Simulation summary

crystal	space group	functional	result
Tl2FeAuCl6	I4/mmm, no. 139	r²SCAN+U+rVV10	conventional cell volume 504.4 Å³; number of formula units Z 2; volume per atom 25.22 Å³
InGe14Sb	F-43m	r²SCAN	conventional cell volume (64 atoms) 1565 Å³